{"compound": "Mo2Te3Se", "space_group": "No. 156", "system": "evaluated at temperature T = 300 K", "method": "r²SCAN+rVV10", "phonon thermal conductivity in the a direction inside one 100 nm grain [W m-1 K-1]": 14, "κL along b in a single 100 nm grain [W m-1 K-1]": 14, "grain-interior phonon thermal conductivity parallel to c at 100 nm grain size [W m-1 K-1]": 0.51}
{"compound": "Ca3SnH2", "space_group": "No. 63", "system": "evaluated at temperature T = 600 K", "method": "r2SCAN meta-GGA", "phonon thermal conductivity in the a direction inside one 100 nm grain [W m-1 K-1]": 1.0, "κL along b in a single 100 nm grain [W m-1 K-1]": 0.79, "grain-interior phonon thermal conductivity parallel to c at 100 nm grain size [W m-1 K-1]": 1.4}
{"compound": "Ga4SnO8", "space_group": "C2/m", "system": "at 600 K", "method": "r2SCAN meta-GGA", "phonon thermal conductivity in the a direction inside one 100 nm grain [W m-1 K-1]": 3.0, "κL along b in a single 100 nm grain [W m-1 K-1]": 7.3, "grain-interior phonon thermal conductivity parallel to c at 100 nm grain size [W m-1 K-1]": 3.8}
{"compound": "ErBi2O4I", "space_group": "No. 123", "system": "evaluated at temperature T = 600 K", "method": "r2SCAN meta-GGA", "phonon thermal conductivity in the a direction inside one 100 nm grain [W m-1 K-1]": 3.0, "κL along b in a single 100 nm grain [W m-1 K-1]": 3.0, "grain-interior phonon thermal conductivity parallel to c at 100 nm grain size [W m-1 K-1]": 0.57}
{"compound": "NbO2", "space_group": "No. 5", "system": "evaluated at temperature T = 300 K", "method": "r2SCAN meta-GGA", "remark": "metallic, and in good metals electrons carry most of the heat; the lattice part leaves out scattering by electrons, so may be too high", "phonon thermal conductivity in the a direction inside one 100 nm grain [W m-1 K-1]": 4.0, "κL along b in a single 100 nm grain [W m-1 K-1]": 4.5, "grain-interior phonon thermal conductivity parallel to c at 100 nm grain size [W m-1 K-1]": 3.4}
{"compound": "gudmundite (FeSbS)", "system": "evaluated at temperature T = 300 K", "method": "r2SCAN meta-GGA", "phonon thermal conductivity in the a direction inside one 100 nm grain [W m-1 K-1]": 7.6, "κL along b in a single 100 nm grain [W m-1 K-1]": 7.5, "grain-interior phonon thermal conductivity parallel to c at 100 nm grain size [W m-1 K-1]": 7.8}
{"compound": "AlCrMoO6", "space_group": "No. 102", "system": "evaluated at temperature T = 600 K", "method": "r²SCAN+U", "phonon thermal conductivity in the a direction inside one 100 nm grain [W m-1 K-1]": 5.8, "κL along b in a single 100 nm grain [W m-1 K-1]": 5.8, "grain-interior phonon thermal conductivity parallel to c at 100 nm grain size [W m-1 K-1]": 5.6}
{"compound": "CsCuO", "space_group": "Cmcm", "system": "at 300 K", "method": "r²SCAN+rVV10", "phonon thermal conductivity in the a direction inside one 100 nm grain [W m-1 K-1]": 1.0, "κL along b in a single 100 nm grain [W m-1 K-1]": 0.59, "grain-interior phonon thermal conductivity parallel to c at 100 nm grain size [W m-1 K-1]": 2.4}
{"compound": "MnTiTeO6", "space_group": "No. 163", "system": "evaluated at temperature T = 600 K", "method": "r²SCAN+U", "phonon thermal conductivity in the a direction inside one 100 nm grain [W m-1 K-1]": 2.8, "κL along b in a single 100 nm grain [W m-1 K-1]": 2.8, "grain-interior phonon thermal conductivity parallel to c at 100 nm grain size [W m-1 K-1]": 1.8}
{"compound": "Zr2TiNi4Sb4", "space_group": "No. 121", "system": "evaluated at temperature T = 300 K", "method": "r2SCAN meta-GGA", "phonon thermal conductivity in the a direction inside one 100 nm grain [W m-1 K-1]": 4.9, "κL along b in a single 100 nm grain [W m-1 K-1]": 4.9, "grain-interior phonon thermal conductivity parallel to c at 100 nm grain size [W m-1 K-1]": 4.2}
{"compound": "BaPr2ZnO5", "space_group": "No. 140", "system": "evaluated at temperature T = 600 K", "method": "r2SCAN meta-GGA", "phonon thermal conductivity in the a direction inside one 100 nm grain [W m-1 K-1]": 1.5, "κL along b in a single 100 nm grain [W m-1 K-1]": 1.5, "grain-interior phonon thermal conductivity parallel to c at 100 nm grain size [W m-1 K-1]": 1.6}
{"compound": "Cs2Sr2BiSb", "space_group": "No. 99", "system": "evaluated at temperature T = 300 K", "method": "r²SCAN+rVV10", "phonon thermal conductivity in the a direction inside one 100 nm grain [W m-1 K-1]": 0.82, "κL along b in a single 100 nm grain [W m-1 K-1]": 0.82, "grain-interior phonon thermal conductivity parallel to c at 100 nm grain size [W m-1 K-1]": 0.43}
{"compound": "Ba2MgReN4", "space_group": "No. 11", "system": "evaluated at temperature T = 600 K", "method": "r2SCAN meta-GGA", "remark": "metallic, and in good metals electrons carry most of the heat; the lattice part leaves out scattering by electrons, so may be too high", "phonon thermal conductivity in the a direction inside one 100 nm grain [W m-1 K-1]": 1.4, "κL along b in a single 100 nm grain [W m-1 K-1]": 1.9, "grain-interior phonon thermal conductivity parallel to c at 100 nm grain size [W m-1 K-1]": 1.8}
{"compound": "Li4Ca2MgSi2N6", "space_group": "No. 12", "system": "evaluated at temperature T = 300 K", "method": "r2SCAN meta-GGA", "phonon thermal conductivity in the a direction inside one 100 nm grain [W m-1 K-1]": 5.4, "κL along b in a single 100 nm grain [W m-1 K-1]": 5.0, "grain-interior phonon thermal conductivity parallel to c at 100 nm grain size [W m-1 K-1]": 5.8}
{"compound": "Ga4SnSb2Se", "space_group": "No. 121", "system": "evaluated at temperature T = 300 K", "method": "r²SCAN+rVV10", "phonon thermal conductivity in the a direction inside one 100 nm grain [W m-1 K-1]": 5.3, "κL along b in a single 100 nm grain [W m-1 K-1]": 5.3, "grain-interior phonon thermal conductivity parallel to c at 100 nm grain size [W m-1 K-1]": 4.0}
{"compound": "ZnGa2Te3S", "space_group": "No. 1", "system": "evaluated at temperature T = 600 K", "method": "r²SCAN+rVV10", "phonon thermal conductivity in the a direction inside one 100 nm grain [W m-1 K-1]": 1.9, "κL along b in a single 100 nm grain [W m-1 K-1]": 1.9, "grain-interior phonon thermal conductivity parallel to c at 100 nm grain size [W m-1 K-1]": 2.2}
{"compound": "MgMn(SeO4)2", "space_group": "I-4m2", "system": "at 300 K", "method": "r²SCAN+U", "phonon thermal conductivity in the a direction inside one 100 nm grain [W m-1 K-1]": 1.9, "κL along b in a single 100 nm grain [W m-1 K-1]": 1.9, "grain-interior phonon thermal conductivity parallel to c at 100 nm grain size [W m-1 K-1]": 1.8}
{"compound": "CdCrO4", "space_group": "No. 63", "system": "evaluated at temperature T = 300 K", "method": "r2SCAN meta-GGA", "phonon thermal conductivity in the a direction inside one 100 nm grain [W m-1 K-1]": 3.8, "κL along b in a single 100 nm grain [W m-1 K-1]": 1.8, "grain-interior phonon thermal conductivity parallel to c at 100 nm grain size [W m-1 K-1]": 2.4}
{"compound": "CaAl12O19", "space_group": "No. 186", "system": "evaluated at temperature T = 300 K", "method": "r2SCAN meta-GGA", "phonon thermal conductivity in the a direction inside one 100 nm grain [W m-1 K-1]": 3.5, "κL along b in a single 100 nm grain [W m-1 K-1]": 3.5, "grain-interior phonon thermal conductivity parallel to c at 100 nm grain size [W m-1 K-1]": 2.2}
{"compound": "GaGeAsS", "space_group": "P3m1", "system": "at 600 K", "method": "r²SCAN+rVV10", "phonon thermal conductivity in the a direction inside one 100 nm grain [W m-1 K-1]": 8.5, "κL along b in a single 100 nm grain [W m-1 K-1]": 8.5, "grain-interior phonon thermal conductivity parallel to c at 100 nm grain size [W m-1 K-1]": 0.62}
{"compound": "Sm(OH)2Cl", "space_group": "Pnma", "system": "at 300 K", "method": "r2SCAN meta-GGA", "grain-interior phonon thermal conductivity parallel to c at 100 nm grain size [W m-1 K-1]": 2.9}
{"compound": "CoFeAlO4", "space_group": "P4122", "system": "at 600 K", "method": "r²SCAN+U", "phonon thermal conductivity in the a direction inside one 100 nm grain [W m-1 K-1]": 5.0, "κL along b in a single 100 nm grain [W m-1 K-1]": 5.0, "grain-interior phonon thermal conductivity parallel to c at 100 nm grain size [W m-1 K-1]": 5.7}
{"compound": "HfZrSeS5", "space_group": "No. 6", "system": "evaluated at temperature T = 600 K", "method": "r²SCAN+rVV10", "phonon thermal conductivity in the a direction inside one 100 nm grain [W m-1 K-1]": 3.0, "κL along b in a single 100 nm grain [W m-1 K-1]": 5.4, "grain-interior phonon thermal conductivity parallel to c at 100 nm grain size [W m-1 K-1]": 0.45}
{"compound": "Ag2AlBS4", "space_group": "No. 82", "system": "evaluated at temperature T = 300 K", "method": "r2SCAN meta-GGA", "phonon thermal conductivity in the a direction inside one 100 nm grain [W m-1 K-1]": 1.1, "κL along b in a single 100 nm grain [W m-1 K-1]": 1.1, "grain-interior phonon thermal conductivity parallel to c at 100 nm grain size [W m-1 K-1]": 1.0}
{"compound": "BaV3O8", "space_group": "No. 11", "system": "evaluated at temperature T = 300 K", "method": "r²SCAN+U", "grain-interior phonon thermal conductivity parallel to c at 100 nm grain size [W m-1 K-1]": 0.87}
{"compound": "GeSi", "space_group": "No. 164", "system": "evaluated at temperature T = 300 K", "method": "r2SCAN meta-GGA", "phonon thermal conductivity in the a direction inside one 100 nm grain [W m-1 K-1]": 27, "κL along b in a single 100 nm grain [W m-1 K-1]": 27, "grain-interior phonon thermal conductivity parallel to c at 100 nm grain size [W m-1 K-1]": 12}
{"compound": "AgAlSe2", "space_group": "No. 115", "system": "evaluated at temperature T = 300 K", "method": "r²SCAN+rVV10", "phonon thermal conductivity in the a direction inside one 100 nm grain [W m-1 K-1]": 1.5, "κL along b in a single 100 nm grain [W m-1 K-1]": 1.5, "grain-interior phonon thermal conductivity parallel to c at 100 nm grain size [W m-1 K-1]": 0.66}
{"compound": "Sr2NiTeO6", "space_group": "No. 14", "system": "evaluated at temperature T = 600 K", "method": "r²SCAN+U", "phonon thermal conductivity in the a direction inside one 100 nm grain [W m-1 K-1]": 1.4, "κL along b in a single 100 nm grain [W m-1 K-1]": 1.4, "grain-interior phonon thermal conductivity parallel to c at 100 nm grain size [W m-1 K-1]": 1.2}
{"compound": "Sr2ZnGe2O7 melilite", "system": "evaluated at temperature T = 300 K", "method": "r2SCAN meta-GGA", "phonon thermal conductivity in the a direction inside one 100 nm grain [W m-1 K-1]": 1.1, "κL along b in a single 100 nm grain [W m-1 K-1]": 1.1, "grain-interior phonon thermal conductivity parallel to c at 100 nm grain size [W m-1 K-1]": 0.87}
{"compound": "SrCrAsO6", "space_group": "No. 149", "system": "evaluated at temperature T = 600 K", "method": "r²SCAN+U", "phonon thermal conductivity in the a direction inside one 100 nm grain [W m-1 K-1]": 2.7, "κL along b in a single 100 nm grain [W m-1 K-1]": 2.7, "grain-interior phonon thermal conductivity parallel to c at 100 nm grain size [W m-1 K-1]": 1.4}
{"compound": "Cu2InBSe4", "space_group": "No. 82", "system": "evaluated at temperature T = 600 K", "method": "r2SCAN meta-GGA", "phonon thermal conductivity in the a direction inside one 100 nm grain [W m-1 K-1]": 1.1, "κL along b in a single 100 nm grain [W m-1 K-1]": 1.1, "grain-interior phonon thermal conductivity parallel to c at 100 nm grain size [W m-1 K-1]": 1.1}
{"compound": "8H-BaMnO3", "space_group": "P63/mmc", "system": "at 600 K", "method": "r²SCAN+U", "phonon thermal conductivity in the a direction inside one 100 nm grain [W m-1 K-1]": 1.7, "κL along b in a single 100 nm grain [W m-1 K-1]": 1.7, "grain-interior phonon thermal conductivity parallel to c at 100 nm grain size [W m-1 K-1]": 2.7}